At the LAK level, cubic BaSrZrTiO₆ (space group F-43m) shows a conventional cell volume (40 atoms) of 549.7 Å³.
According to DFT-PBEsol, Ag7Cu (space group Fm-3m) has a unit cell volume of 513.4 Å³ and a number of formula units Z of 4.
At the DFT-r2SCAN level, orthorhombic InGaAl₂Sb₄ (space group Amm2) shows a cell volume of 490.9 Å³, a number of formula units Z of 2 and a volume per atom of 30.68 Å³.
At the r²SCAN+D4 level, B19 TiPt shows a unit cell volume of 61.44 Å³ and a number of atoms in the cell of 4.
At the DFT-r2SCAN level, orthorhombic Rh₃PtAl₄ (space group Pmmm) shows a unit cell volume (Z = 1) of 108.2 Å³.
According to HISS+SOC, tetragonal HfMo₅ (space group P4/mmm) has a conventional cell volume of 97.22 Å³ and a number of atoms in the cell of 6.
At the PET-MAD-S 1.6 (machine-learned potential) level, monoclinic Li₂HgSiSSe₃ (space group Cm) shows a volume of the conventional unit cell of 370.5 Å³, a number of formula units Z of 2 and a volume per atom of 23.15 Å³.
At the DFT (LDA) level, rhombohedral Mg₅Se₄Te (space group R3m) shows a unit-cell volume (hexagonal axes) of 801.7 Å³ and a number of atoms in the cell of 30.
At the DFT-HSE06 level, monoclinic SrCa₂Tl₂As₄ (space group C2/m) shows a cell volume V (Z = 2) of 542.1 Å³.
According to DFT-r2SCAN, Ti5NbC2As2 (space group Amm2) has a cell volume (Z = 2) of 277.6 Å³ and a volume per atom of 13.88 Å³.
According to DFT-PBEsol, rhombohedral In₃Se₂ (space group R-3m) has a cell volume (hexagonal axes) of 388.8 Å³ and a number of atoms in the cell of 15.
According to DFT-PBEsol, Hf2Ir3 (space group I4/mmm) has a volume of the conventional unit cell of 165.9 Å³ and a number of formula units Z of 2.